Calculated properties

Compound, Space group, Functional, Remark, Result
tetragonal Co3Ni, "I4/mmm, No. 139", GGA-PBEsol, -, net moment 5.58 μB/formula unit
Y2RuFeZn, Imm2, r²SCAN+rVV10, another spin order may be lower, total magnetic moment per formula unit 2.13 μB
antifluorite K2O, Fm-3m, r²SCAN+rVV10, -, total magnetic moment per formula unit 0.00 μB
VMnIr2, Pmm2, r2SCAN meta-GGA, -, net moment 0.00 μB/formula unit
tetragonal Mn3O8Sb, "P-421m, No. 113", r²SCAN+U, -, magnetic moment per formula unit 10.00 μB
tetragonal Cu2IrZn5, "P4/mmm, No. 123", r2SCAN meta-GGA, -, total spin moment 0.00 μB/formula unit
L12 MnNi3, -, DFT-LDA, -, magnetic moment 4.04 μB/formula unit
triclinic CdHg35O38, "P1, No. 1", HSE06 hybrid DFT, -, total magnetization per formula unit 0.00 μ_B
triclinic CaF6Si, "P-1, No. 2", r2SCAN meta-GGA, -, net moment 0.00 μB/formula unit
orthorhombic N4ZnZr6, "Cmcm, No. 63", r2SCAN meta-GGA, -, magnetic moment 0.00 μB/formula unit
rhombohedral Ca2CoPt3, "R-3m, No. 166", SCAN+rVV10, not the ground state, magnetic moment per formula unit 1.68 μB
ZrCuSn2, P4/nmm, r2SCAN meta-GGA, -, total magnetic moment 0.00 μB/formula unit
triclinic Ba2InSe5Y, "P-1, No. 2", r²SCAN+rVV10, -, total spin moment 0.00 μB/formula unit
tetragonal Ba2HfO6Sn, "P4/mmm, No. 123", HSE06 hybrid DFT, -, total magnetic moment 0.00 μB/formula unit
EuCu2Ge2, I4/mmm, r2SCAN meta-GGA, -, net moment per formula unit 0.00 μB
tetragonal Bi2GdNi, "P4/nmm, No. 129", r2SCAN meta-GGA, another spin order may be lower, magnetic moment 7.10 μB per formula unit
B19 PdTi, -, HSE06+D3, in its own antiferromagnetic order, magnetic moment 0.00 μB/formula unit
GdPt6Pb, Fm-3m, r2SCAN meta-GGA, -, total spin moment 7.1 μB per formula unit
orthorhombic O6RuSr2Zr, "Pmna, No. 53", vdW-DF2, another spin order may be lower, total magnetization per formula unit 2.0 μ_B
orthorhombic HgPt2Sb, "Pbcm, No. 57", r2SCAN meta-GGA, -, magnetic moment 0.00 μB/formula unit
Ba2CuGe2O7, P-421m, WC, "doubtful: the run may have ended in a false, metastable or unconverged electronic or spin state", net magnetic moment 0.00 μB per formula unit
orthorhombic O4TiV, "Cmmm, No. 65", vdW-DF2, -, magnetic moment per formula unit 1.00 μB
rhombohedral CoRh2Sc4, "R-3m, No. 166", r2SCAN meta-GGA, -, net magnetic moment 0.00 μB per formula unit
orthorhombic CoGe2LuO7, "Cmme, No. 67", PBE+U, -, magnetic moment 0.00 μB per formula unit